Simulation summary

Task: estimate the r2SCAN+rVV10 result for Bi₅Nb₃O₁₅ [Pnc2].
Answer: atomic volume 14 Å^3/atom

Q: What does DFT-r2SCAN give for Ca2PdGe3 [P6/mmm]?
A: The electrical resistivity along the a axis at 300 K is 33 μΩ-cm and the ρ (I ∥ c) at 300 K is 26 μΩ-cm.